Calculated properties

* CuRuNb [I4mm]: r2SCAN basal-plane resistivity scaling figure of merit (ρ_0λ) 23.95 10⁻¹⁶ Ω m², ρ_0λ along c 20.94 10⁻¹⁶ Ω m²
* Rh3ScB2 [P6/mmm]: PBEsol basal-plane resistivity scaling figure of merit (ρ_0λ) 25.23 10⁻¹⁶ Ω m², ρ_0λ along c 6.063 10⁻¹⁶ Ω m², Poisson's ratio from the Hill-averaged bulk and shear moduli 0.295, longitudinal wave velocity of the polycrystalline aggregate 6.836 km s⁻¹, v_t (polycrystal) 3.689 km s⁻¹, θ_D from the mean sound velocity 530.0 K
* Au2MgSr [P4/mmm]: PBEsol basal-plane resistivity scaling figure of merit (ρ_0λ) 11.11 10⁻¹⁶ Ω m², ρ_0λ along c 10.82 10⁻¹⁶ Ω m², Poisson's ratio from the Hill-averaged bulk and shear moduli 0.324, longitudinal wave velocity of the polycrystalline aggregate 3.132 km s⁻¹, v_t (polycrystal) 1.597 km s⁻¹, θ_D from the mean sound velocity 190.4 K
* fcc Ir [Fm-3m], -2.25% uniaxial strain along [111]: r2SCAN+D3(BJ) basal-plane resistivity scaling figure of merit (ρ_0λ) 3.630 10⁻¹⁶ Ω m², ρ_0λ along c 3.829 10⁻¹⁶ Ω m², strain-induced change in total energy 15.51 meV per atom, uniaxial stress σ (positive in tension) -16.10 GPa
* bcc Na, (111)-plane biaxial strain: -2.25%, cell clamped out of plane: rVV10 basal-plane resistivity scaling figure of merit (ρ_0λ) 13.11 10⁻¹⁶ Ω m², ρ_0λ along c 13.13 10⁻¹⁶ Ω m², strain-induced change in total energy 3.728 meV per atom, ⟨σ_∥⟩ (tension positive) -0.479 GPa
* NbP [R3m], lattice parameters set to ZrP values: PBEsol basal-plane resistivity scaling figure of merit (ρ_0λ) 10.53 10⁻¹⁶ Ω m², ρ_0λ along c 7.255 10⁻¹⁶ Ω m²
* alpha-Ta2C [P-3m1]: PBEsol basal-plane resistivity scaling figure of merit (ρ_0λ) 24.40 10⁻¹⁶ Ω m², ρ_0λ along c 19.91 10⁻¹⁶ Ω m²
* NbPd2P2 [P-3m1]: PBEsol basal-plane resistivity scaling figure of merit (ρ_0λ) 12.45 10⁻¹⁶ Ω m², ρ_0λ along c 9.470 10⁻¹⁶ Ω m², Poisson's ratio from the Hill-averaged bulk and shear moduli 0.366, longitudinal wave velocity of the polycrystalline aggregate 5.625 km s⁻¹, v_t (polycrystal) 2.585 km s⁻¹, θ_D from the mean sound velocity 348.5 K
* WPd3Cu2 [P4/mmm]: PBEsol basal-plane resistivity scaling figure of merit (ρ_0λ) 8.878 10⁻¹⁶ Ω m², ρ_0λ along c 10.89 10⁻¹⁶ Ω m², Poisson's ratio from the Hill-averaged bulk and shear moduli 0.330, longitudinal wave velocity of the polycrystalline aggregate 4.993 km s⁻¹, v_t (polycrystal) 2.518 km s⁻¹, θ_D from the mean sound velocity 351.9 K